- AgAuCl4 [C2/c], holes: r²SCAN + spin-orbit coupling (remark: The undoped crystal's own electrons and holes change the coefficient by 10 μV/K or more up to 10¹⁸ per cm³ at 600 K and up to 10¹⁹ at 900 K, and the second set's often at heavier doping and lower temperature too. Those values, of which some even have their sign reversed, hang on the gap, and on giving electrons and holes the same relaxation time. r2SCAN usually makes a gap too narrow. HSE06 gives these bands a gap of 1.83 eV) maximum S²σ/τ at 300 K 12 ×10¹⁰ W/(m K² s)
- Li8Pb3 [R-3m, no. 166], p-type transport: HSE06 + spin-orbit coupling maximum S²σ/τ at 900 K 0.88 ×10¹⁰ W/(m K² s)
- YGaTe3 [Ama2, no. 40], n-type conduction: r²SCAN + spin-orbit coupling (remark: The undoped crystal's own electrons and holes change the coefficient by 10 μV/K or more up to 10¹⁸ per cm³ at 600 K and up to 10¹⁹ at 900 K, and the second set's often at heavier doping and lower temperature too. Those values hang on the gap, and on giving electrons and holes the same relaxation time. r2SCAN usually makes a gap too narrow. HSE06 gives these bands a gap of 0.84 eV) maximum PF/τ at 300 K with a Seebeck coefficient of at least 100 μV/K in magnitude 2.7 ×10¹⁰ W/(m K² s), maximum PF/τ at 600 K with a Seebeck coefficient of at least 100 μV/K in magnitude 16 ×10¹⁰ W/(m K² s)
- Li5SbO5 [C2/m], electrons: r²SCAN + spin-orbit coupling maximum S²σ/τ at 300 K 3.1 ×10¹⁰ W/(m K² s), maximum S²σ/τ at 600 K 8.6 ×10¹⁰ W/(m K² s), maximum S²σ/τ at 900 K 15 ×10¹⁰ W/(m K² s)
- MgCdGe2P4 [I-4], holes: r²SCAN + spin-orbit coupling maximum PF/τ at 300 K with a Seebeck coefficient of at least 100 μV/K in magnitude 14 ×10¹⁰ W/(m K² s)
- CsCuF4 [I4/mcm], electrons: r²SCAN + spin-orbit coupling (remark: The electrons are so heavy that they may hop rather than move in bands, which the calculation assumes) maximum S²σ/τ at 300 K 7.8 ×10¹⁰ W/(m K² s), maximum S²σ/τ at 600 K 5.8 ×10¹⁰ W/(m K² s), maximum S²σ/τ at 900 K 4.2 ×10¹⁰ W/(m K² s)
- AgNbO(SeO3)2 [Cmcm], holes: HSE06 + spin-orbit coupling (remark: The holes are so heavy that they may hop rather than move in bands, which the calculation assumes) maximum S²σ/τ at 300 K 9.0 ×10¹⁰ W/(m K² s), maximum S²σ/τ at 600 K 8.3 ×10¹⁰ W/(m K² s), maximum S²σ/τ at 900 K 6.4 ×10¹⁰ W/(m K² s)
- Zr2SeS3 [Pmn21], electrons: r²SCAN + spin-orbit coupling (remark: The undoped crystal's own electrons and holes change the coefficient by 10 μV/K or more up to 10¹⁸ per cm³ at 900 K, and the second set's often at heavier doping and lower temperature too. Those values hang on the gap, and on giving electrons and holes the same relaxation time. r2SCAN usually makes a gap too narrow. HSE06 gives these bands a gap of 1.45 eV) maximum S²σ/τ at 300 K 27 ×10¹⁰ W/(m K² s), maximum S²σ/τ at 600 K 69 ×10¹⁰ W/(m K² s), maximum S²σ/τ at 900 K 100 ×10¹⁰ W/(m K² s)
- silver orthoborate (Ag3BO3) [R-3c, no. 167], n-type conduction: HSE06 + spin-orbit coupling maximum S²σ/τ at 300 K 3.2 ×10¹⁰ W/(m K² s), maximum S²σ/τ at 600 K 8.7 ×10¹⁰ W/(m K² s), maximum S²σ/τ at 900 K 16 ×10¹⁰ W/(m K² s)
- Zn3BeTe4 [P-43m, no. 215], p-type transport: r²SCAN + spin-orbit coupling maximum S²σ/τ at 300 K 6.0 ×10¹⁰ W/(m K² s), maximum S²σ/τ at 600 K 17 ×10¹⁰ W/(m K² s), maximum S²σ/τ at 900 K 33 ×10¹⁰ W/(m K² s)
- BaSrZn2O2Te2 [P3m1, no. 156], n-type conduction: r²SCAN + spin-orbit coupling maximum S²σ/τ at 300 K 16 ×10¹⁰ W/(m K² s), maximum S²σ/τ at 600 K 47 ×10¹⁰ W/(m K² s), maximum S²σ/τ at 900 K 80 ×10¹⁰ W/(m K² s)
- CuP4N7 [Pmn21], holes: r²SCAN + spin-orbit coupling maximum S²σ/τ at 300 K 19 ×10¹⁰ W/(m K² s), maximum S²σ/τ at 600 K 23 ×10¹⁰ W/(m K² s), maximum S²σ/τ at 900 K 21 ×10¹⁰ W/(m K² s)
- AgCuCdGeSe4 [I-4, no. 82], p-type transport: r²SCAN + spin-orbit coupling (remark: The undoped crystal's own electrons and holes change the coefficient by 10 μV/K or more up to 10¹⁸ per cm³ at 300 K, up to 10¹⁹ at 600 K and up to 10²⁰ at 900 K, and the second set's often at heavier doping and lower temperature too. Those values, of which some even have their sign reversed, hang on the gap, and on giving electrons and holes the same relaxation time. r2SCAN usually makes a gap too narrow. HSE06 gives these bands a gap of 0.76 eV) maximum S²σ/τ at 300 K 13 ×10¹⁰ W/(m K² s), maximum S²σ/τ at 600 K 40 ×10¹⁰ W/(m K² s), maximum S²σ/τ at 900 K 64 ×10¹⁰ W/(m K² s)
- Ca4BiAsO [I4mm, no. 107], p-type transport: HSE06 + spin-orbit coupling maximum S²σ/τ at 300 K 3.4 ×10¹⁰ W/(m K² s), maximum S²σ/τ at 600 K 11 ×10¹⁰ W/(m K² s), maximum S²σ/τ at 900 K 22 ×10¹⁰ W/(m K² s)
- Sr3SiO5 [P4/ncc], electrons: r²SCAN + spin-orbit coupling maximum S²σ/τ at 300 K 6.0 ×10¹⁰ W/(m K² s), maximum S²σ/τ at 600 K 17 ×10¹⁰ W/(m K² s), maximum S²σ/τ at 900 K 27 ×10¹⁰ W/(m K² s)
- Sb2SeS2 [R-3m, no. 166], p-type transport: HSE06 + spin-orbit coupling maximum S²σ/τ at 300 K 29 ×10¹⁰ W/(m K² s), maximum S²σ/τ at 600 K 71 ×10¹⁰ W/(m K² s), maximum S²σ/τ at 900 K 100 ×10¹⁰ W/(m K² s)
- ZnGaAlTeSe3 [P1], holes: r²SCAN + spin-orbit coupling maximum PF/τ at 300 K with a Seebeck coefficient of at least 100 μV/K in magnitude 7.6 ×10¹⁰ W/(m K² s)
- Ga3AlP4 [I-42m], holes: HSE06 + spin-orbit coupling maximum S²σ/τ at 300 K 16 ×10¹⁰ W/(m K² s), maximum S²σ/τ at 600 K 46 ×10¹⁰ W/(m K² s), maximum S²σ/τ at 900 K 81 ×10¹⁰ W/(m K² s)
- Ca2ZnO3 [Immm], holes: HSE06 + spin-orbit coupling maximum S²σ/τ at 300 K 56 ×10¹⁰ W/(m K² s), maximum S²σ/τ at 600 K 85 ×10¹⁰ W/(m K² s), maximum S²σ/τ at 900 K 92 ×10¹⁰ W/(m K² s)
- RbTbS2 [R-3m, no. 166], n-type conduction: r²SCAN + spin-orbit coupling maximum S²σ/τ at 300 K 12 ×10¹⁰ W/(m K² s), maximum S²σ/τ at 600 K 33 ×10¹⁰ W/(m K² s), maximum S²σ/τ at 900 K 59 ×10¹⁰ W/(m K² s)
- SrAgSeF [P4/nmm, no. 129], p-type transport: HSE06 + spin-orbit coupling maximum PF/τ at 300 K with a Seebeck coefficient of at least 100 μV/K in magnitude 6.3 ×10¹⁰ W/(m K² s)
- ScSbO4 [Cmmm], electrons: r²SCAN + spin-orbit coupling maximum S²σ/τ at 300 K 2.6 ×10¹⁰ W/(m K² s), maximum S²σ/τ at 600 K 7.4 ×10¹⁰ W/(m K² s), maximum S²σ/τ at 900 K 15 ×10¹⁰ W/(m K² s)
- CsBa2Nb3O10 [P4/mmm], holes: r²SCAN + spin-orbit coupling maximum S²σ/τ at 300 K 8.7 ×10¹⁰ W/(m K² s), maximum S²σ/τ at 600 K 25 ×10¹⁰ W/(m K² s), maximum S²σ/τ at 900 K 37 ×10¹⁰ W/(m K² s)
- PrNbO4 [C2/c], electrons: HSE06 maximum PF/τ at 300 K with a Seebeck coefficient of at least 100 μV/K in magnitude 15 ×10¹⁰ W/(m K² s)